{"compound": "P63/mmc C(0001) on Fm-3m Pt(111)", "method": "r2SCAN+rVV10", "ideal work of separation (W_sep) [J m-2]": 0.599, "shortest interatomic distance across the interface [Å]": 3.28, "ΔΦ (C relative to Pt) [eV]": -1.57}
{"compound": "TaO2 (110) [P42/mnm]/CdS (10-10) [P63mc] interface", "method": "r2SCAN+rVV10", "remark": "this method failed a lab check: work of separation", "ideal work of separation (W_sep) [J m-2]": 1.09}
{"compound": "Na(110) on Mg-ended MgB2(0001) (aluminium diboride structure)", "method": "r2SCAN+rVV10", "separation work [J m-2]": 0.98, "effective work of adhesion min(W_sep, 2γ_metal) [J m-2]": 0.53, "contact angle (CA) [degrees]": 0, "interface spacing [Å]": 2.98}
{"compound": "W2C (010) [Pbcn]/Zn2PN3 (100) [Cmc21] interface", "method": "r2SCAN+rVV10", "remark": "this method failed a lab check: work of separation", "ideal work of separation (W_sep) [J m-2]": 3.20}
{"compound": "Si2N2O (110) [Cmc21]/SrIn2P2 (0001) [P63/mmc] interface", "method": "r2SCAN+rVV10", "ideal work of separation (W_sep) [J m-2]": 1.57, "shortest interatomic distance across the interface [Å]": 2.10, "interface dipole (ID) [eV]": 0.82}
{"compound": "PrHg (110) [Pm-3m]/TiSi2 (021) [Cmcm] interface", "method": "r2SCAN+rVV10", "ideal work of separation (W_sep) [J m-2]": 2.31, "shortest interatomic distance across the interface [Å]": 2.58, "ΔΦ (PrHg relative to TiSi2) [eV]": -1.58}
{"compound": "MoSe2 (0001) [P63/mmc]/Gd3BiO3 (001) [C2/m] interface", "method": "r2SCAN+rVV10", "ideal work of separation (W_sep) [J m-2]": 0.71, "shortest interatomic distance across the interface [Å]": 2.95, "interface dipole (ID) [eV]": 2.18}
{"compound": "ZnGeP2 (110) [I-42d]/Sr3BiN (110) [Pm-3m] interface", "method": "r2SCAN+rVV10", "ideal work of separation (W_sep) [J m-2]": 0.90, "shortest interatomic distance across the interface [Å]": 3.01}
{"compound": "K2PtCl4 (001) [P4/mmm]/NaF (100) [Fm-3m] interface", "method": "r2SCAN+rVV10", "ideal work of separation (W_sep) [J m-2]": 0.203, "shortest interatomic distance across the interface [Å]": 2.62, "interface dipole (ID) [eV]": -0.827}
{"compound": "KPrS2 (10-14) [R-3m]/LaYO3 (001) [Pnma] interface", "method": "r2SCAN+rVV10", "ideal work of separation (W_sep) [J m-2]": 0.81, "shortest interatomic distance across the interface [Å]": 2.27, "interface dipole (ID) [eV]": -0.37}
{"compound": "Re(0001) on TiO2-ended SrTiO3(001) (cubic perovskite structure)", "method": "r2SCAN+rVV10", "remark": "this method failed a lab check: a work of adhesion's change between two substrates", "separation work [J m-2]": 1.76, "effective work of adhesion min(W_sep, 2γ_metal) [J m-2]": 1.76, "contact angle (CA) [degrees]": 117}
{"compound": "NbRu (101) [P4/mmm]/Sb2S3 (100) [Pnma] interface", "method": "r2SCAN+rVV10", "remark": "this method failed a lab check: work of separation", "ideal work of separation (W_sep) [J m-2]": 3.01}